Simulation summary

a-ZrO<sub>2</sub> covered by crystalline MoScN<sub>2</sub>, interfacial oxygen 4.5 nm⁻² was studied in r²SCAN with HSE06 band edges (remark: a learned potential made the glass; doubtful), where its φ<sub>Bp</sub> equals 2.966 eV.
Within r²SCAN with HSE06 band edges, crystalline V3Ta on amorphous Al2O3 with 7 O/nm² between them (remark: a learned potential made the glass; doubtful) is found to have a φ<sub>Bp</sub> of 4.146 eV.
AgOs on amorphous HfSiO4 was studied in r²SCAN with HSE06 band edges (remark: a learned potential made the glass; doubtful), where its φ<sub>Bp</sub> equals 4.612 eV.
an a-Nb<sub>0.7</sub>Pr<sub>0.3</sub>O<sub>1.6</sub>N<sub>0.4</sub>/GaN stack was studied in r²SCAN with hybrid band edges (remark: a learned potential made the glass; 4f levels left out), where its valence band offset (VBO, barrier for holes) equals 0.007 eV.